According to r2SCAN, monoclinic NaY(SO4)2 (P21/m) (temperature: 300 K) has a κ_L along b in a single 100 nm grain of 2.0 W/m·K and a lattice contribution to the thermal conductivity along c within one grain of size 100 nm of 0.89 W/m·K. At the r²SCAN+rVV10 level, monoclinic BaSeF (C2/m) (temperature: 300 K) shows an a-axis κ_ph within one 100 nm crystallite of 2.1 W/m·K, a κ_L along b in a single 100 nm grain of 2.5 W/m·K and a lattice contribution to the thermal conductivity along c within one grain of size 100 nm of 1.6 W/m·K. At the r²SCAN+rVV10 level, tetragonal AgInGeS4 (I-4) (temperature: 300 K) shows an a-axis κ_ph within one 100 nm crystallite of 1.2 W/m·K, a κ_L along b in a single 100 nm grain of 1.2 W/m·K and a lattice contribution to the thermal conductivity along c within one grain of size 100 nm of 1.4 W/m·K. At the r2SCAN level, monoclinic BaGe2F6 (C2/c) (temperature: 300 K) shows an a-axis κ_ph within one 100 nm crystallite of 0.70 W/m·K, a κ_L along b in a single 100 nm grain of 0.60 W/m·K and a lattice contribution to the thermal conductivity along c within one grain of size 100 nm of 0.66 W/m·K. At the r²SCAN+U level, Zn2MnTa2O8 (C2/c) (at 600 K) shows an a-axis κ_ph within one 100 nm crystallite of 1.5 W/m·K, a κ_L along b in a single 100 nm grain of 1.9 W/m·K and a lattice contribution to the thermal conductivity along c within one grain of size 100 nm of 2.5 W/m·K. At the r2SCAN level, TlInS2-III (temperature: 300 K) shows an a-axis κ_ph within one 100 nm crystallite of 1.2 W/m·K, a κ_L along b in a single 100 nm grain of 1.2 W/m·K and a lattice contribution to the thermal conductivity along c within one grain of size 100 nm of 0.74 W/m·K. At the r²SCAN+rVV10 level, tetragonal BaSi2As2 (P42mc) (temperature: 300 K) shows an a-axis κ_ph within one 100 nm crystallite of 1.5 W/m·K, a κ_L along b in a single 100 nm grain of 1.5 W/m·K and a lattice contribution to the thermal conductivity along c within one grain of size 100 nm of 1.2 W/m·K. According to r²SCAN+rVV10, orthorhombic RbEuSiS4 (P212121) (temperature: 300 K) has an a-axis κ_ph within one 100 nm crystallite of 0.71 W/m·K, a κ_L along b in a single 100 nm grain of 0.85 W/m·K and a lattice contribution to the thermal conductivity along c within one grain of size 100 nm of 0.35 W/m·K. At the r²SCAN+U level, rhombohedral In3CrO6 (R-3) (temperature: 600 K) shows an a-axis κ_ph within one 100 nm crystallite of 4.1 W/m·K, a κ_L along b in a single 100 nm grain of 4.1 W/m·K and a lattice contribution to the thermal conductivity along c within one grain of size 100 nm of 3.3 W/m·K. At the r2SCAN level, tetragonal CaBe2N2 (I4/mcm) (temperature: 600 K) shows an a-axis κ_ph within one 100 nm crystallite of 9.7 W/m·K, a κ_L along b in a single 100 nm grain of 9.7 W/m·K and a lattice contribution to the thermal conductivity along c within one grain of size 100 nm of 3.4 W/m·K. According to r²SCAN+rVV10, tetragonal Ga4SnSb2Te (I-42m) (temperature: 600 K) has an a-axis κ_ph within one 100 nm crystallite of 3.5 W/m·K, a κ_L along b in a single 100 nm grain of 3.5 W/m·K and a lattice contribution to the thermal conductivity along c within one grain of size 100 nm of 3.0 W/m·K. According to r2SCAN, orthorhombic Al5P3S3 (Pmm2) (temperature: 300 K) has an a-axis κ_ph within one 100 nm crystallite of 20 W/m·K, a κ_L along b in a single 100 nm grain of 6.5 W/m·K and a lattice contribution to the thermal conductivity along c within one grain of size 100 nm of 9.9 W/m·K. At the r²SCAN+U level, rhombohedral BaNi(SeO4)2 (R-3) (temperature: 600 K) shows an a-axis κ_ph within one 100 nm crystallite of 1.5 W/m·K, a κ_L along b in a single 100 nm grain of 1.5 W/m·K and a lattice contribution to the thermal conductivity along c within one grain of size 100 nm of 0.98 W/m·K. At the r²SCAN+rVV10 level, orthorhombic Sr2BiAlSe5 (Cmc21) (temperature: 300 K) shows an a-axis κ_ph within one 100 nm crystallite of 1.9 W/m·K, a κ_L along b in a single 100 nm grain of 0.58 W/m·K and a lattice contribution to the thermal conductivity along c within one grain of size 100 nm of 0.71 W/m·K. At the r2SCAN level, CaSnO3 (R-3) (at 300 K) shows an a-axis κ_ph within one 100 nm crystallite of 7.6 W/m·K, a κ_L along b in a single 100 nm grain of 7.6 W/m·K and a lattice contribution to the thermal conductivity along c within one grain of size 100 nm of 5.2 W/m·K. At the r²SCAN+rVV10 level, monoclinic BaP3 (P21/c) (temperature: 600 K) shows an a-axis κ_ph within one 100 nm crystallite of 0.82 W/m·K, a κ_L along b in a single 100 nm grain of 0.68 W/m·K and a lattice contribution to the thermal conductivity along c within one grain of size 100 nm of 0.91 W/m·K. According to r²SCAN+rVV10, orthorhombic Ho2Se3 (Fddd) (temperature: 300 K) has an a-axis κ_ph within one 100 nm crystallite of 1.7 W/m·K, a κ_L along b in a single 100 nm grain of 1.6 W/m·K and a lattice contribution to the thermal conductivity along c within one grain of size 100 nm of 1.6 W/m·K. According to r2SCAN, triclinic Ca2Mg(PO4)2·2H2O (P-1) (temperature: 300 K) has an a-axis κ_ph within one 100 nm crystallite of 3.6 W/m·K, a κ_L along b in a single 100 nm grain of 3.5 W/m·K and a lattice contribution to the thermal conductivity along c within one grain of size 100 nm of 2.6 W/m·K. At the r2SCAN level, CaGd2O4 (Pnma) (at 300 K) shows an a-axis κ_ph within one 100 nm crystallite of 1.6 W/m·K, a κ_L along b in a single 100 nm grain of 3.4 W/m·K and a lattice contribution to the thermal conductivity along c within one grain of size 100 nm of 1.4 W/m·K. According to r2SCAN, CaPdTeO6 (P-31c) (at 600 K) has an a-axis κ_ph within one 100 nm crystallite of 6.3 W/m·K, a κ_L along b in a single 100 nm grain of 6.3 W/m·K and a lattice contribution to the thermal conductivity along c within one grain of size 100 nm of 2.0 W/m·K. According to r2SCAN, tetragonal Ag2ZnSiSe4 (I-4) (temperature: 300 K) has an a-axis κ_ph within one 100 nm crystallite of 0.55 W/m·K, a κ_L along b in a single 100 nm grain of 0.55 W/m·K and a lattice contribution to the thermal conductivity along c within one grain of size 100 nm of 0.42 W/m·K. At the r2SCAN level, monoclinic BaMo2TeO9 (temperature: 300 K) shows an a-axis κ_ph within one 100 nm crystallite of 1.0 W/m·K, a κ_L along b in a single 100 nm grain of 1.0 W/m·K and a lattice contribution to the thermal conductivity along c within one grain of size 100 nm of 0.76 W/m·K. At the r2SCAN level, Y3BiO7 (P-1) (at 600 K) shows an a-axis κ_ph within one 100 nm crystallite of 1.6 W/m·K, a κ_L along b in a single 100 nm grain of 1.7 W/m·K and a lattice contribution to the thermal conductivity along c within one grain of size 100 nm of 1.8 W/m·K. At the r²SCAN+rVV10 level, monoclinic KCeSiS4 (P21) (temperature: 600 K) shows an a-axis κ_ph within one 100 nm crystallite of 0.53 W/m·K, a κ_L along b in a single 100 nm grain of 0.60 W/m·K and a lattice contribution to the thermal conductivity along c within one grain of size 100 nm of 0.37 W/m·K.